First-principles data

When SrAgIn2Sn [I4mm] is calculated with r²SCAN, the phonon-limited basal-plane resistivity at 300 K is 11.67 μΩ-cm, the phonon contribution to the c-axis resistivity at 300 K is 65.51 μΩ-cm, the electron-phonon coupling parameter is 0.237 and the mean free path l_e of conduction electrons at 300 K is 19.59 nm. We ran r²SCAN on MgNbPt2 [P4/mmm] and found that its phonon-limited basal-plane resistivity at 300 K is 11.24 μΩ-cm, its phonon contribution to the c-axis resistivity at 300 K is 8.100 μΩ-cm, its electron-phonon coupling parameter is 0.269 and its mean free path l_e of conduction electrons at 300 K is 18.06 nm. When C3Mo3Ta2V [P3m1] is calculated with r²SCAN, the phonon-limited basal-plane resistivity at 300 K is 28.80 μΩ-cm, the phonon contribution to the c-axis resistivity at 300 K is 42.30 μΩ-cm, the electron-phonon coupling parameter is 0.441 and the mean free path l_e of conduction electrons at 300 K is 4.545 nm.